First-principles data

At the r2SCAN+rVV10 level, cubic CdSe(110) on BeO(11-20) shows an interfacial work of separation of 0.211 J m⁻², a minimum atom–atom distance between film and substrate of 2.77 Å and an interfacial dipole of 0.0382 eV.
According to r2SCAN, TaMnIrAl [F-43m] has a wavenumber of the highest-lying longitudinal polar phonon of 362 cm^-1.
According to r2SCAN, Sc4AuAlC2 [P-6m2] has a G of 50.9 GPa, a Young's modulus E of 131 GPa, a lateral contraction ratio ν of 0.28, a ρ of 5.17 g/cc, a modulus of hydrostatic compression of 99.6 GPa and a universal anisotropy factor AU of 0.08.
In experiments on CuInS2 (I-42d), the refractive index is 2.6 (chalcopyrite). According to PBEsol, chalcopyrite CuInS2 [I-42d] has a strong-absorption edge at α = 10 × 10⁴ cm⁻¹ of 1.618 eV, a reflectivity at 589 nm of 29.57 %, a refractive index at a wavelength of 589 nm of 2.955, an extinction coefficient k at 589 nm of 1.068, a refractive index at a wavelength of 193 nm of 2.117 and an extinction coefficient k at 193 nm of 1.833.
In experiments on ZnGeN2 (Pna21), the band gap is 3.4 eV (vapor-liquid-solid grown, photoluminescence). According to PBEsol, ZnGeN2 (zinc germanium dinitride) [R-3m] (+2% biaxial strain parallel to (10-10), zero out-of-plane strain) has a theoretical minimum direct band gap of 0.832 eV.
According to r2SCAN, Ac2TlIn [Fm-3m] has an enthalpy of formation of -0.51 eV/atom.
According to r2SCAN, LaMgGa2 [Pnma] has a Ga 4p PDOS per atom integrated over occupied states of 2.5 and a band center ε_4p − EF of occupied Ga states of -2.04 eV.
According to r2SCAN shifted to the HSE06 gap, LuVO4 (lutetium vanadate) [Cmcm] has a refractive index na at 589 nm of 2.00, a real part of the refractive index for E ∥ b at 589 nm of 2.02 and an index of refraction along c at a wavelength of 589 nm of 2.07.
According to r2SCAN, La2Mg6Si3 [P-62m] (remark: metallic, and in good metals electrons carry most of the heat) has a Pugh's ductility index (B/G) of 1.31, a speed of longitudinal sound waves of 5.91 km s⁻¹, a speed of sound (transverse waves) of 3.64 km s⁻¹, a Debye velocity of 4.01 km s⁻¹, a Debye temperature TD of 419 K and a minimum phonon thermal conductivity of 0.90 W m-1 K-1.
At the HSE06 level, CuAuSn [R-3m] (at the lattice parameters of CuInSn) shows a density of states within about 0.2 eV of the Fermi energy of 0.305 states/eV per atom.
According to r2SCAN, Ag3TeSe [R32] has a solar energy absorption of an opaque layer of 61 %, a width of the photon-energy range with hyperbolic dispersion of 0.69 eV and an average interband dielectric loss factor ε″ over the 800–2500 nm band of 24.
According to vdW-DF3-opt2, a neutral W vacancy (next to 6 Se) in Ta2W2SSe7 [P3m1] (48-atom cell) has a density of states within about 0.4 eV of the Fermi energy of 0.511 states/eV per atom.
At the r2SCAN+rVV10 level, C14H11GdN2O11 [P-1] shows a second-order elastic constant C44 of 12.6 GPa, a second-order elastic constant C55 of 10.7 GPa, a second-order elastic constant C66 of 20.7 GPa, a second-order elastic constant C14 of 3.4 GPa, a second-order elastic constant C15 of -7.7 GPa and a second-order elastic constant C16 of -6.5 GPa.
At the r2SCAN level, La2IrAgZn [P21/m] shows a second-order elastic constant C46 of 4.4 GPa.
At the HSE06 level, O on N's site in Hf3O3N2 [Cm] (site 2a at 0.16 0 0.51) (remark: further charges may be stable) shows an ε(+1/0) − Ev of 4.38 eV and an Ec − ε(+1/0) of 0.05 eV.
According to r2SCAN, Ca3AgGa3Sn2 [P-62m] has a wavelength of the reflectance dip of 410 nm and a reflectivity at the bottom of the spectral dip of 53 %.
According to HSE06, CeHfO4 [C2/c] has a theoretical energy gap of 3.53 eV.
At the r2SCAN level, ZnSc8Ti9N18 [P4/mmm] shows a bulk elastic modulus of 250 GPa.
According to r2SCAN with spin–orbit coupling, Ba3SrCa2Te6 [C2/m] has an electrical conductivity per relaxation time σ/τ of the undoped material at 900 K of 0.00034 ×10¹⁸ per Ω m s.
According to r2SCAN with HSE06 band edges, a hydrogen interstitial in NaBS2O8 [P2/c] (at the allowed chemical potentials that minimize its formation energy) has a midgap formation energy of 2.09 eV.
According to r2SCAN with HSE06 band edges, an aluminum dopant on a hafnium site in KHfS2F [P21/m] (remark: further charges may be stable) has a number of unpaired electrons per defect of charge +3 of 0.00, a number of unpaired electrons per defect of charge 0 of 1 and a number of unpaired electrons per defect of charge -1 of 0.00.
According to r2SCAN, Ti6RhAl2 [P-62m] has a plasma frequency ωp of 2.03 eV, a square root of the mean-square Fermi velocity of 1.66 ×10⁵ m/s, a resistivity–mean free path product (ρλ) of 22.1 ×10⁻¹⁶ Ω m², a smallest intraband plasma frequency of 1.59 eV, a highest plasma frequency ωp in any direction of 2.71 eV and a ρλ along the most favorable axis of 14.5 ×10⁻¹⁶ Ω m².
According to r2SCAN, Zr3Ru3SiP2 [P-62m] has a plasma frequency ωp of 3.45 eV, a square root of the mean-square Fermi velocity of 3.81 ×10⁵ m/s, a resistivity–mean free path product (ρλ) of 16.8 ×10⁻¹⁶ Ω m², a smallest intraband plasma frequency of 2.64 eV, a highest plasma frequency ωp in any direction of 4.68 eV and a ρλ along the most favorable axis of 9.17 ×10⁻¹⁶ Ω m².
According to PET-OMAD-S (machine-learned potential), Ga5PAs3Sb [Imm2] has a V/N of 23.2 Å³ per atom.
At the PBEsol level, Hf5OsGe3 [P63/mcm] shows a theoretical energy gap of 0.00 eV.
At the r2SCAN+rVV10 shifted to the HSE06 gap level, KTlCdCl6 [P312] shows a long-wavelength refractive index of 1.79, an ε∞ of 3.19, a refractive index at a wavelength of 589 nm of 1.83, a static electronic birefringence of 0.017, a Δn(589 nm) of 0.021 and a νd of 23.
At the r2SCAN level, VAu3 [P4/nmm] shows an enthalpy of formation of -0.04 eV/atom.
According to r2SCAN, Eu5Ta4O15 [P-3m1] has an average Bader charge of Eu of 1.67 e, an average Bader charge of Ta of 2.93 e and an average Bader charge of O of -1.34 e.
At the r2SCAN+U shifted to the HSE06 gap level, NaMgCo2F8 [Cmmm] shows a refractive index na at 589 nm of 1.59, a real part of the refractive index for E ∥ b at 589 nm of 1.52 and an index of refraction along c at a wavelength of 589 nm of 1.17.
At the r2SCAN level, Co3Ge7 [Im-3m] shows an energy below which phonons contribute half of the electrical resistivity at 77 K of 16 meV.
According to r2SCAN with HSE06 band edges, SiGe(110) with a Ti2Ga overlayer (remark: this method failed its lab check) has an n-type Schottky barrier of 0.50 eV and a p-type Schottky barrier of 0.53 eV.
According to r2SCAN+rVV10, Rb2HgTeS [P21/m] has an electron DOS mass mde of 0.33 m_0, an effective conduction band density of states (300 K) of 4.8e+18 per cm³, an energy of the next conduction band above the lowest one of 0.30 eV, an effective mass (holes) of 0.56 m_0, a DOS effective mass m*_DOS (holes) of 1.3 m_0 and an effective valence band density of states (300 K) of 3.6e+19 per cm³.